Calculated properties

## NiAlS2 in I212121, double counting: fixed, bands: pbesol, kelvin: 600
PBEsol+DMFT at 600 K with a fixed double counting results
proportion of states on the magnetic ions at the poorer edge of the DMFT band gap, defined as 0 if the gap is absent or set by a broad band: 53 %

## CoNaC in Cmce, #64, double counting: fixed, kelvin: 600
r2SCAN+DMFT at 600 K with a fixed double counting results
proportion of states on the magnetic ions at the poorer edge of the DMFT band gap, defined as 0 if the gap is absent or set by a broad band: 0.00 %

## Fe13Sn3 in Pm-3m, double counting: fixed, bands: r2scan, kelvin: 600
r2SCAN+DMFT at 600 K with a fixed double counting results
proportion of states on the magnetic ions at the poorer edge of the DMFT band gap, defined as 0 if the gap is absent or set by a broad band: 0.00 %
DMFT average long-lived local moment per Fe atom: 1.72 μ_B

## BeCo2Ti in Fm-3m, #225, double counting: fixed, bands: r2scan, kelvin: 600
r2SCAN+DMFT at 600 K with a fixed double counting results
proportion of states on the magnetic ions at the poorer edge of the DMFT band gap, defined as 0 if the gap is absent or set by a broad band: 0.00 %

## Pd5Te in C2/m
PBEsol+DMFT at 600 K with a fixed double counting results
proportion of states on the magnetic ions at the poorer edge of the DMFT band gap, defined as 0 if the gap is absent or set by a broad band: 0.00 %

## Cr2Ta2C3 in R-3m, #166, double counting: fixed, bands: pbesol, kelvin: 600
PBEsol+DMFT at 600 K with a fixed double counting results
proportion of states on the magnetic ions at the poorer edge of the DMFT band gap, defined as 0 if the gap is absent or set by a broad band: 0.00 %

## Cu2Pd3Ni in P-3m1, #164, u: 5.0, double counting: fixed, bands: pbesol, kelvin: 600
PBEsol+DMFT at 600 K with U = 5 eV and a fixed double counting results
proportion of states on the magnetic ions at the poorer edge of the DMFT band gap, defined as 0 if the gap is absent or set by a broad band: 0.00 %

## Mn8Nb3Zr in Cm, #8, double counting: fixed, bands: r2scan, kelvin: 600
r2SCAN+DMFT at 600 K with a fixed double counting results
proportion of states on the magnetic ions at the poorer edge of the DMFT band gap, defined as 0 if the gap is absent or set by a broad band: 0.00 %